Calculated properties

formula; symmetry; theory; result
CsRbLi4As2; Pmm2; SG4; "volume of the unit cell 203.3 Å³; number of formula units Z 1"
TaZn3; P-6m2; TM; unit cell volume (4 atoms) 60.56 Å³
Ge2CSi7; Cm; PET-OMAD-S (machine-learned potential); unit cell volume (Z = 2) 360.6 Å³
Ni3Mn5O12; R3; r²SCAN+U; unit cell volume (hexagonal axes, Z = 3) 582.0 Å³